Calculated properties

ZrHg₃Te₂Br₆ (R-3m) / r²SCAN+rVV10 / cell volume V (hexagonal axes) 1213 Å³ / number of atoms in the cell 36
Au₃Ho (P6₃/mmc) / r²SCAN / cell volume V 157.3 Å³ / number of formula units Z 2